According to r2SCAN, Al2PdPtZr2 [P-6m2, hexagonal] has a shear modulus of 48.3 GPa, a Young's modulus of elasticity of 130 GPa, a negative ratio of transverse to axial strain of 0.35, a density ρ of 8.66 g/cc, a K of 136 GPa and a universal anisotropy index A^U of 0.87.
At the r2SCAN level, PdSb2Sm [P4/nmm, tetragonal] shows a shear modulus of 32 GPa and a Young's modulus of elasticity of 83 GPa.
At the r2SCAN+rVV10 level, perrhenyl fluoride (ReO3F) [P2/c, monoclinic] shows a shear modulus of 12.9 GPa, a Young's modulus of elasticity of 32.2 GPa, a negative ratio of transverse to axial strain of 0.25, a density ρ of 6.22 g/cc, a K of 19.3 GPa and a universal anisotropy index A^U of 4.0.
At the r2SCAN level, SSiTe [P-1, triclinic] shows a shear modulus of 6 GPa and a Young's modulus of elasticity of 14 GPa.
At the r2SCAN level, Ga4Ni3Pt [R3, rhombohedral] shows a shear modulus of 67.0 GPa, a Young's modulus of elasticity of 178 GPa, a negative ratio of transverse to axial strain of 0.32, a density ρ of 10.4 g/cc, a K of 169 GPa and a universal anisotropy index A^U of 0.04.
According to r2SCAN, AuRh3Sc4 [Pmmm, orthorhombic] has a shear modulus of 39.7 GPa, a Young's modulus of elasticity of 109 GPa, a negative ratio of transverse to axial strain of 0.37, a density ρ of 8.23 g/cc, a K of 140 GPa and a universal anisotropy index A^U of 1.8.
According to r2SCAN, ZrPdCuAl [P-6m2] has a shear modulus of 61.3 GPa, a Young's modulus of elasticity of 162 GPa, a negative ratio of transverse to axial strain of 0.32, a density ρ of 7.36 g/cc, a K of 147 GPa and a universal anisotropy index A^U of 0.09.
At the r2SCAN level, Al2CuNi4TaZn2 [R-3m, rhombohedral] shows a shear modulus of 50 GPa and a Young's modulus of elasticity of 137 GPa.
At the r2SCAN+rVV10 level, C14H11N3O2 [P-1, triclinic] shows a shear modulus of 4.1 GPa, a Young's modulus of elasticity of 11.0 GPa, a negative ratio of transverse to axial strain of 0.33, a density ρ of 1.43 g/cc, a K of 10.3 GPa and a universal anisotropy index A^U of 5.2.
At the r2SCAN level, B2Co2Nb [I4/mmm, tetragonal] shows a shear modulus of 193 GPa, a Young's modulus of elasticity of 477 GPa, a negative ratio of transverse to axial strain of 0.24, a density ρ of 8.09 g/cc, a K of 300 GPa and a universal anisotropy index A^U of 0.20.
According to r2SCAN, CrGaV [I4mm, tetragonal] has a shear modulus of 101 GPa, a Young's modulus of elasticity of 237 GPa, a negative ratio of transverse to axial strain of 0.18, a density ρ of 6.93 g/cc, a K of 122 GPa and a universal anisotropy index A^U of 0.23.
At the r2SCAN level, La3O7Sb [P-1, triclinic] shows a shear modulus of 64.4 GPa, a Young's modulus of elasticity of 168 GPa, a negative ratio of transverse to axial strain of 0.30, a density ρ of 6.41 g/cc, a K of 141 GPa and a universal anisotropy index A^U of 0.16.
According to r2SCAN, IrRe6W [P-6m2, hexagonal] has a shear modulus of 182 GPa and a Young's modulus of elasticity of 470 GPa.
At the r2SCAN+rVV10 level, CoFeGeSbTa2 [I212121, orthorhombic] shows a shear modulus of 108 GPa and a Young's modulus of elasticity of 274 GPa.
At the r2SCAN level, Ba3O4Sr [Cmmm, orthorhombic] shows a shear modulus of 41.1 GPa, a Young's modulus of elasticity of 105 GPa, a negative ratio of transverse to axial strain of 0.28, a density ρ of 5.77 g/cc, a K of 79.1 GPa and a universal anisotropy index A^U of 0.04.
At the r2SCAN level, Y3Ir3Zn [Cmcm] shows a shear modulus of 36.5 GPa, a Young's modulus of elasticity of 99.8 GPa, a negative ratio of transverse to axial strain of 0.37, a density ρ of 10.5 g/cc, a K of 124 GPa and a universal anisotropy index A^U of 0.38.